DFT results

Crystal & Space group & Functional & Result \\
\hline
YCo12 & I4/mmm & r2SCAN & cell volume V 314.1 Å³; number of formula units Z 2 \\
GaGeN2 & P63/mmc & PBEsol & cell volume V (Z = 2) 94.38 Å³; volume per atom 11.80 Å³ \\
GeSi7C7Sn & P3m1 & PBEsol & unit cell volume (Z = 1) 191.3 Å³ \\
CaGeIn$_{4}$Se$_{8}$ & No. 160 & HSE06 & volume of the unit cell (hexagonal axes) 1166 Å³; number of formula units Z 3 \\